Calculated properties

We ran r2SCAN on LaMgCo₂Ge₂ in No. 99 and found that its bulk modulus is 78 GPa. When magnesium orthostannate (Mg₂SnO₄) in No. 55 (temperature: 600 K) is calculated with r2SCAN, the cubic forces at classical thermal displacements percent of harmonic is 20, the four phonon percent of heat carrying phonons scattering is 14 and the tunnelling percent of conductivity is 14. We ran TM on a neutral oxygen interstitial defect in Mg₅Zn₂In in No. 69 (32-atom supercell, referenced to the pure elements) (remark: doubtful: it includes the strain energy of another functional's geometry) and found that its formation energy is -4.26 eV. We ran EAM (force field) on Ni2Co3Pd in P-6m2 (-1.5% biaxial strain in the (11-20) plane, other dimensions held) and found that its lowest optical phonon at the zone centre (negative if imaginary) is 58.87 cm⁻¹. When BaBi₂ in No. 11 is calculated with r2SCAN+rVV10, the elastic constant (C46) is 3.1 GPa. When Pu₂VCl₈ in No. 12 is calculated with r2SCAN+U+rVV10 shifted to the HSE06 gap, the calculated onset above band gap is 0.03 eV, the onset of direct absorption at 10 per μm is 4.48 eV, the direct absorption at 589 nm is 0.00 per μm and the efficiency of an ideal solar cell 0.5 μm thick by direct absorption is 14.7 %. When holes in GaH2P3O10·2H2O in P2/c is calculated with HSE06 with spin–orbit coupling (remark: The holes are so heavy that they may hop rather than move in bands, which the calculation assumes), the highest power factor over relaxation time (300 K) is 6.7 ×10¹⁰ W/(m K² s). When C₁₀H₁₂N₆O in No. 15 is calculated with r2SCAN+rVV10, the hole mass (along c) is 2.0 m_e.